Simulation summary

Calculations on NiSeTe [#198] with PBEsol+DMFT yield a Sommerfeld coefficient γ of 5.625 mJ/(mol K²). With PBEsol+DMFT, we obtain for CrCu5 [P4/mmm] (on the lattice of CrNi5) a Sommerfeld coefficient γ of 11.418 mJ/(mol K²). Calculations on RhCu2Ga [#123] (+1% uniaxial strain parallel to [110]) with PBEsol+DMFT yield a Sommerfeld coefficient γ of 2.160 mJ/(mol K²). Calculations on CoAlGe [#74] with PBEsol+DMFT yield a Sommerfeld coefficient γ of 5.883 mJ/(mol K²).